Calculated properties

- ordered Sr0.5Ca1.5Sn [#26], hole carriers: HSE06 with spin–orbit coupling Seebeck coefficient S at room temperature and doping concentration 1e+18 cm⁻³ 426 uV/K, Seebeck coefficient S at room temperature and doping concentration 1e+19 cm⁻³ 235 uV/K, Seebeck coefficient S at room temperature and doping concentration 1e+20 cm⁻³ 81 uV/K, Seebeck coefficient S at room temperature and doping concentration 1e+21 cm⁻³ 14 uV/K
- cesium mercury palladium chloride Cs2HgPdCl6 [#139], hole carriers: HSE06 with spin–orbit coupling Seebeck coefficient S at room temperature and doping concentration 1e+18 cm⁻³ 606 uV/K, Seebeck coefficient S at room temperature and doping concentration 1e+19 cm⁻³ 408 uV/K, Seebeck coefficient S at room temperature and doping concentration 1e+20 cm⁻³ 212 uV/K, Seebeck coefficient S at room temperature and doping concentration 1e+21 cm⁻³ 49 uV/K
- BaZnSn intermetallic [#194], hole carriers: r2SCAN with spin–orbit coupling (remark: The undoped crystal's own electrons and holes change the coefficient by 10 μV/K or more up to 10²⁰ per cm³ at 300 K, up to 10²⁰ at 600 K and up to 10²¹ at 900 K, and the second set's often at heavier doping and lower temperature too. Those values, of which some even have their sign reversed, hang on the overlap, and on giving electrons and holes the same relaxation time. r2SCAN can close a real gap) Seebeck coefficient S at room temperature and doping concentration 1e+19 cm⁻³ -6 uV/K, Seebeck coefficient S at room temperature and doping concentration 1e+21 cm⁻³ 14 uV/K
- rubidium gold chloride RbAuCl4 [#15], electron carriers: r2SCAN with spin–orbit coupling (remark: The electrons are so heavy that they may hop rather than move in bands, which the calculation assumes) Seebeck coefficient S at room temperature and doping concentration 1e+18 cm⁻³ -776 uV/K, Seebeck coefficient S at room temperature and doping concentration 1e+19 cm⁻³ -578 uV/K, Seebeck coefficient S at room temperature and doping concentration 1e+20 cm⁻³ -379 uV/K, Seebeck coefficient S at room temperature and doping concentration 1e+21 cm⁻³ -178 uV/K
- scandium titanium oxide Sc4Ti3O12 [#1], electron carriers: HSE06 with spin–orbit coupling Seebeck coefficient S at room temperature and doping concentration 1e+18 cm⁻³ -660 uV/K, Seebeck coefficient S at room temperature and doping concentration 1e+19 cm⁻³ -462 uV/K, Seebeck coefficient S at room temperature and doping concentration 1e+20 cm⁻³ -269 uV/K, Seebeck coefficient S at room temperature and doping concentration 1e+21 cm⁻³ -103 uV/K
- indium aluminum arsenide InAl2As3 [#9], electron carriers: r2SCAN with spin–orbit coupling Seebeck coefficient S at room temperature and doping concentration 1e+18 cm⁻³ -378 uV/K, Seebeck coefficient S at room temperature and doping concentration 1e+19 cm⁻³ -220 uV/K, Seebeck coefficient S at room temperature and doping concentration 1e+20 cm⁻³ -105 uV/K, Seebeck coefficient S at room temperature and doping concentration 1e+21 cm⁻³ -45 uV/K
- lithium bismuth palladium oxide LiBiPd2O4 [#129], hole carriers: r2SCAN with spin–orbit coupling (remark: The undoped crystal's own electrons and holes change the coefficient by 10 μV/K or more up to 10¹⁸ per cm³ at 600 K and up to 10¹⁹ at 900 K, and the second set's often at heavier doping and lower temperature too. Those values, of which some even have their sign reversed, hang on the gap, and on giving electrons and holes the same relaxation time. r2SCAN usually makes a gap too narrow. HSE06 gives these bands a gap of 1.66 eV) Seebeck coefficient S at room temperature and doping concentration 1e+18 cm⁻³ 479 uV/K, Seebeck coefficient S at room temperature and doping concentration 1e+19 cm⁻³ 284 uV/K, Seebeck coefficient S at room temperature and doping concentration 1e+20 cm⁻³ 115 uV/K, Seebeck coefficient S at room temperature and doping concentration 1e+21 cm⁻³ 34 uV/K
- Cd1 O4 S1 [#63], hole carriers: HSE06 with spin–orbit coupling Seebeck coefficient S at room temperature and doping concentration 1e+18 cm⁻³ 584 uV/K, Seebeck coefficient S at room temperature and doping concentration 1e+19 cm⁻³ 388 uV/K, Seebeck coefficient S at room temperature and doping concentration 1e+20 cm⁻³ 209 uV/K, Seebeck coefficient S at room temperature and doping concentration 1e+21 cm⁻³ 100 uV/K
- rock-salt CaTe [Fm-3m], holes: r2SCAN with spin–orbit coupling Seebeck coefficient S at room temperature and doping concentration 1e+18 cm⁻³ 446 uV/K, Seebeck coefficient S at room temperature and doping concentration 1e+19 cm⁻³ 253 uV/K, Seebeck coefficient S at room temperature and doping concentration 1e+20 cm⁻³ 93 uV/K, Seebeck coefficient S at room temperature and doping concentration 1e+21 cm⁻³ 24 uV/K
- Bi2 Ge3 S6 [#12], hole carriers: HSE06 with spin–orbit coupling Seebeck coefficient S at room temperature and doping concentration 1e+18 cm⁻³ 353 uV/K, Seebeck coefficient S at room temperature and doping concentration 1e+19 cm⁻³ 187 uV/K, Seebeck coefficient S at room temperature and doping concentration 1e+20 cm⁻³ 115 uV/K
- Cl4 Cs6 O1 [#167], electron carriers: r2SCAN with spin–orbit coupling Seebeck coefficient S at room temperature and doping concentration 1e+18 cm⁻³ -384 uV/K, Seebeck coefficient S at room temperature and doping concentration 1e+19 cm⁻³ -195 uV/K, Seebeck coefficient S at room temperature and doping concentration 1e+20 cm⁻³ -60 uV/K
- Ge2 S6 Si1 [#72], hole carriers: r2SCAN with spin–orbit coupling Seebeck coefficient S at room temperature and doping concentration 1e+18 cm⁻³ 579 uV/K, Seebeck coefficient S at room temperature and doping concentration 1e+19 cm⁻³ 382 uV/K, Seebeck coefficient S at room temperature and doping concentration 1e+20 cm⁻³ 193 uV/K, Seebeck coefficient S at room temperature and doping concentration 1e+21 cm⁻³ 57 uV/K
- WAl5 intermetallic [#182], electron carriers: r2SCAN with spin–orbit coupling (remark: The undoped crystal's own electrons and holes change the coefficient by 10 μV/K or more up to 10²¹ per cm³ at 300 K, up to 10²¹ at 600 K and up to 10²¹ at 900 K, and the second set's often at heavier doping and lower temperature too. Those values hang on the overlap, and on giving electrons and holes the same relaxation time. HSE06 gives these bands no gap) Seebeck coefficient S at room temperature and doping concentration 1e+18 cm⁻³ -1 uV/K, Seebeck coefficient S at room temperature and doping concentration 1e+19 cm⁻³ -1 uV/K, Seebeck coefficient S at room temperature and doping concentration 1e+20 cm⁻³ -1 uV/K, Seebeck coefficient S at room temperature and doping concentration 1e+21 cm⁻³ -1 uV/K
- VFeRuAl intermetallic [#216], electron carriers: r2SCAN with spin–orbit coupling (remark: The undoped crystal's own electrons and holes change the coefficient by 10 μV/K or more up to 10²⁰ per cm³ at 300 K, up to 10²⁰ at 600 K and up to 10²¹ at 900 K, and the second set's often at heavier doping and lower temperature too. Those values hang on the overlap, and on giving electrons and holes the same relaxation time. HSE06 gives these bands a gap of 0.71 eV) Seebeck coefficient S at room temperature and doping concentration 1e+18 cm⁻³ -4 uV/K, Seebeck coefficient S at room temperature and doping concentration 1e+19 cm⁻³ -5 uV/K, Seebeck coefficient S at room temperature and doping concentration 1e+20 cm⁻³ -15 uV/K, Seebeck coefficient S at room temperature and doping concentration 1e+21 cm⁻³ -30 uV/K
- PbFCl-type PbIF, hole carriers: r2SCAN with spin–orbit coupling Seebeck coefficient S at room temperature and doping concentration 1e+18 cm⁻³ 498 uV/K, Seebeck coefficient S at room temperature and doping concentration 1e+19 cm⁻³ 304 uV/K, Seebeck coefficient S at room temperature and doping concentration 1e+20 cm⁻³ 141 uV/K, Seebeck coefficient S at room temperature and doping concentration 1e+21 cm⁻³ 92 uV/K
- magnesium molybdenum nitride Mg3MoN4 [#31], electron carriers: HSE06 with spin–orbit coupling Seebeck coefficient S at room temperature and doping concentration 1e+18 cm⁻³ -738 uV/K, Seebeck coefficient S at room temperature and doping concentration 1e+19 cm⁻³ -540 uV/K, Seebeck coefficient S at room temperature and doping concentration 1e+20 cm⁻³ -344 uV/K, Seebeck coefficient S at room temperature and doping concentration 1e+21 cm⁻³ -158 uV/K
- magnesium beryllium telluride MgBe2Te3 [#9], electron carriers: r2SCAN with spin–orbit coupling Seebeck coefficient S at room temperature and doping concentration 1e+18 cm⁻³ -375 uV/K, Seebeck coefficient S at room temperature and doping concentration 1e+19 cm⁻³ -188 uV/K, Seebeck coefficient S at room temperature and doping concentration 1e+20 cm⁻³ -79 uV/K, Seebeck coefficient S at room temperature and doping concentration 1e+21 cm⁻³ -28 uV/K
- YWN3 [C2/c], electrons: HSE06 with spin–orbit coupling Seebeck coefficient S at room temperature and doping concentration 1e+18 cm⁻³ -674 uV/K, Seebeck coefficient S at room temperature and doping concentration 1e+19 cm⁻³ -476 uV/K, Seebeck coefficient S at room temperature and doping concentration 1e+20 cm⁻³ -280 uV/K, Seebeck coefficient S at room temperature and doping concentration 1e+21 cm⁻³ -97 uV/K
- Rb3ScF6 [Fm-3m], electrons: r2SCAN with spin–orbit coupling Seebeck coefficient S at room temperature and doping concentration 1e+18 cm⁻³ -412 uV/K, Seebeck coefficient S at room temperature and doping concentration 1e+19 cm⁻³ -221 uV/K, Seebeck coefficient S at room temperature and doping concentration 1e+20 cm⁻³ -73 uV/K
- ilmenite-type MgSnO3 [R-3], holes: r2SCAN with spin–orbit coupling Seebeck coefficient S at room temperature and doping concentration 1e+18 cm⁻³ 758 uV/K, Seebeck coefficient S at room temperature and doping concentration 1e+19 cm⁻³ 559 uV/K, Seebeck coefficient S at room temperature and doping concentration 1e+20 cm⁻³ 363 uV/K, Seebeck coefficient S at room temperature and doping concentration 1e+21 cm⁻³ 179 uV/K
- calcium iridium phosphide CaIr2P2 [#154], hole carriers: r2SCAN with spin–orbit coupling (remark: The undoped crystal's own electrons and holes change the coefficient by 10 μV/K or more up to 10¹⁸ per cm³ at 300 K, up to 10²⁰ at 600 K and up to 10²⁰ at 900 K, and the second set's often at heavier doping and lower temperature too. Those values, of which some even have their sign reversed, hang on the gap, and on giving electrons and holes the same relaxation time. r2SCAN usually makes a gap too narrow. HSE06 gives these bands a gap of 0.57 eV) Seebeck coefficient S at room temperature and doping concentration 1e+18 cm⁻³ 573 uV/K, Seebeck coefficient S at room temperature and doping concentration 1e+19 cm⁻³ 395 uV/K, Seebeck coefficient S at room temperature and doping concentration 1e+20 cm⁻³ 215 uV/K, Seebeck coefficient S at room temperature and doping concentration 1e+21 cm⁻³ 77 uV/K
- kyawthuite (BiSbO4) [#15], hole carriers: r2SCAN with spin–orbit coupling Seebeck coefficient S at room temperature and doping concentration 1e+18 cm⁻³ 657 uV/K, Seebeck coefficient S at room temperature and doping concentration 1e+19 cm⁻³ 459 uV/K, Seebeck coefficient S at room temperature and doping concentration 1e+20 cm⁻³ 263 uV/K, Seebeck coefficient S at room temperature and doping concentration 1e+21 cm⁻³ 101 uV/K
- ordered Hf0.75Zr0.25O2 [#1], electron carriers: r2SCAN with spin–orbit coupling Seebeck coefficient S at room temperature and doping concentration 1e+18 cm⁻³ -650 uV/K, Seebeck coefficient S at room temperature and doping concentration 1e+19 cm⁻³ -452 uV/K, Seebeck coefficient S at room temperature and doping concentration 1e+20 cm⁻³ -264 uV/K, Seebeck coefficient S at room temperature and doping concentration 1e+21 cm⁻³ -114 uV/K
- ordered Sr0.75Ca0.25S [#65], hole carriers: HSE06 with spin–orbit coupling Seebeck coefficient S at room temperature and doping concentration 1e+18 cm⁻³ 529 uV/K, Seebeck coefficient S at room temperature and doping concentration 1e+19 cm⁻³ 333 uV/K, Seebeck coefficient S at room temperature and doping concentration 1e+20 cm⁻³ 158 uV/K, Seebeck coefficient S at room temperature and doping concentration 1e+21 cm⁻³ 62 uV/K